1. Ni3Fe8Hf9 (I4/m): DFT-PBE conventional cell volume 602.4 Å³, number of formula units Z 2
2. WNbRbO6 (Imma): DFT-r2SCAN volume of the unit cell (36 atoms) 557.1 Å³, volume per atom 15.48 Å³
3. GaScGd (I4/mmm): DFT-PBEsol unit cell volume 282.2 Å³, number of atoms in the cell 12
4. Zn3Mg3Se4Te2 (P3m1): r²SCAN+rVV10 unit cell volume (Z = 1) 314.8 Å³, volume per atom 26.24 Å³
5. ordered Cu2ZnSiSe2.5S1.5 (P1): SG4 unit cell volume (16 atoms) 311.1 Å³, volume per atom 19.44 Å³
6. Li2BaGeS4 (I-4): PET-OMat-S (machine-learned potential) unit cell volume 417.0 Å³, number of formula units Z 2
7. AlMn3Mg2S8 (R-3m): DFT-PBEsol unit cell volume (hexagonal axes, 42 atoms) 734.3 Å³
8. rutile SnO2 (P42/mnm): DFT-PBEsol cell volume (6 atoms) 73.06 Å³